Calculated properties

Crystal  Symmetry  Case  Theory  Remark  Result
MgPbAt4  C2/m, monoclinic  -  r2SCAN+rVV10 shifted to the HSE06 gap  -  onset of direct absorption at 1 per μm 2.91 eV; calculated onset above band gap 0.34 eV; onset of direct absorption at 10 per μm 3.30 eV; direct absorption at 589 nm 0.00 per μm; efficiency of an ideal solar cell 0.5 μm thick by direct absorption 4.9 %
1T-hafnium diselenide  P-3m1, trigonal  Se-site O, in the growth that favours it most  r2SCAN+rVV10 with HSE06 band edges  -  formation energy with Fermi level at valence band top (charge 0) 0.63 eV
ordered Ni3Sn0.5Si0.5  P4/mmm, tetragonal  -  r2SCAN  -  log moment slope with log volume 3.45; hydrostatic bulk modulus 208 GPa
V5Si3 (100)/LaSF (001) stack  -  -  r2SCAN+rVV10  -  shortest distance across 2.28 Å; interface dipole -0.60 eV
BaAgAsSe3  C2/m, monoclinic  -  r2SCAN+rVV10  -  field gradient Vzz (Ag) -9.61 ×10²¹ V/m²; field gradient's asymmetry (Ag) 0.95; field gradient Vzz (Ba) -6.65 ×10²¹ V/m²; field gradient's asymmetry (Ba) 0.22; quadrupole coupling size (Ba) 38.0 MHz; highest NQR line (Ba) 19.1 MHz
VSe5  Cmcm, orthorhombic  at 300 K  r2SCAN+rVV10  -  frequency below which heat is carried (50%) 53 cm-1; frequency below which heat is carried (90%) 116 cm-1
HfCuIn  P-62m, hexagonal  +1.5% biaxial strain in the (0001) plane, other dimensions held  BLYP  -  density of states within about 0.2 eV of the Fermi level 0.463 states/eV per atom; energy relative to the unstrained cell 5.754 meV/atom; mean in-plane stress, positive in tension 3.086 GPa
dehydroxylated pyrophyllite (Al2Si4O11)  P-1, triclinic  O-site Cl, site 1a at 0 0 0, in the growth that favours it most  r2SCAN+rVV10 with HSE06 band edges  further charges may be stable  formation energy with Fermi level in mid gap 0.44 eV
La5O4F7  C2  -  r2SCAN  has imaginary modes; without LO-TO splitting  highest zone-center phonon 530 cm-1
EuPuF6  R-3m, rhombohedral  -  r2SCAN+U  -  formation energy -4.0 eV/atom
Ca3Co8B6  Fmmm  -  r2SCAN  -  bulk modulus 179 GPa
Ba2In2Al  C2/m, monoclinic  -  r2SCAN  -  shear modulus 15.2 GPa; Young's modulus 38.9 GPa; Poisson ratio 0.28; density 5.03 g/cm³; hydrostatic bulk modulus 28.8 GPa; universal anisotropy index 1.8
MgCoCr4O8  I-4m2, tetragonal  -  r2SCAN+U and HSE06  -  electronic permittivity 4.32; ionic permittivity 4.77; refractive index 2.08; birefringence 0.003; reflectance below the gap 0.123; electronic polarisability 18.2 Å³ per formula unit
MgMn2WO6  P21/c  -  r2SCAN+U  -  elastic constant (C11) 259 GPa; elastic constant (C12) 115 GPa; elastic constant (C13) 100 GPa; elastic constant (C22) 314 GPa; elastic constant (C23) 107 GPa; elastic constant (C33) 241 GPa
Al2GeO4(OH)2  C2/c, monoclinic  -  r2SCAN  -  highest phonon frequency 3737 cm-1; highest longitudinal phonon frequency at gamma 3736 cm-1; mean phonon frequency 688 cm-1; Debye temperature of the mean phonon frequency 1319 K; widest phonon gap 2537 cm-1; zero point energy 127.9 meV/atom
ordered In0.75Al0.25P  I-42m, tetragonal  -2.4% biaxial strain in the (100) plane, other dimensions held  PBEsol  -  energy relative to the unstrained cell 14.48 meV/atom; mean in-plane stress, positive in tension -4.239 GPa